Computed values

crystal & space group & system & theory & surface IP [eV] \\
\hline
olivine-type Mg2SiS4 & Pnma & (100) surface, ending in Mg over 2 S, from the bulk band edges & r²SCAN & 7.16 \\
Mg$_{2}$SnSiAs$_{4}$ (001) & I$\bar{4}$ & half a layer of As termination above MgSn, from the bulk band edges & HSE06 & 5.62 \\
ordered MgS$_{0.2}$Se$_{0.8}$ (010) & Immm & film 5.4 angstroms in thickness & PBEsol & 5.49 \\
Cs$_{4}$PbO$_{3}$ (100) & P2$_{1}$ & Cs termination above Cs and O, from the bulk band edges & HSE06 & 2.15 \\
CsNH2SO3 & P21/c & (001) surface, ending in half a plane of H over HO, from the bulk band edges & r²SCAN & 6.20 \\
Cu2Ga2TeSe3 & C2 & (110) surface, ending in Cu over Se, from the bulk band edges & HSE06 & 5.57 \\
C$_{10}$H$_{12}$CdN$_{4}$O$_{4}$ (01$\bar{1}$) & P$\bar{1}$ & H termination above H (out of CONH), C, H, CO (out of C$_{3}$O), O (out of CONH), H, Cd and N, from the bulk band edges & r2SCAN+rVV10 & 5.90 \\
ordered Mg$_{0.8}$Cd$_{0.2}$Te (10$\bar{1}$0) & P3m1 & Mg$_{5}$Te$_{5}$ termination above Mg$_{3}$Cd$_{2}$Te$_{5}$, from the bulk band edges & HSE06 & 6.04 \\
Pt$_{2}$Sn$_{2}$SeS (100) & P2$_{1}$ & - & r²SCAN & 5.63 \\
AgAuS$_{4}$ (010) & P2/c & Ag termination above 2 S, from the bulk band edges & HSE06 & 5.26 \\
In$_{6}$MoO$_{12}$ (0001) & R$\bar{3}$ & 3 O termination above 3 O and 3 In, from the bulk band edges & r²SCAN & 7.26 \\
SrNi$_{2}$F$_{6}$ (10$\bar{1}$0) & P$\bar{3}$1m & Ni termination above 2 F, from the bulk band edges & HSE06 & 8.25 \\